First-principles data

Ca<sub>2</sub>AuO<sub>2</sub>Br (R-3m) by DFT (r2SCAN) -> unit-cell volume (hexagonal axes, Z = 3) 359.5 Å³
Ag<sub>2</sub>HfMoF<sub>12</sub> (Cmmm) by rev-vdW-DF2 (remark: doubtful) -> unit cell volume (Z = 2) 504.7 Å³
Na<sub>6</sub>UMo<sub>4</sub>O<sub>18</sub> (P-1) by DFT (r2SCAN) -> conventional cell volume (Z = 2) 870.6 Å³
Li<sub>2</sub>PdIn (F-43m) by DFT (r2SCAN) -> conventional cell volume (Z = 4) 256.5 Å³